r²SCAN gives Co2FeTi (Fm-3m) a shear modulus of elasticity of 104 GPa, a Young modulus of 262 GPa, a Poisson's ratio σ of 0.26, a ρ_calc of 7.46 g/cc, a bulk modulus −V(∂P/∂V) of 180 GPa and a universal anisotropy factor A_U of 0.16.
r²SCAN predicts that In2LaNi (Cmcm) has a shear modulus of elasticity of 28.4 GPa, a Young modulus of 75.4 GPa, a Poisson's ratio σ of 0.33, a ρ_calc of 7.81 g/cc, a bulk modulus −V(∂P/∂V) of 68.8 GPa and a universal anisotropy factor A_U of 1.3.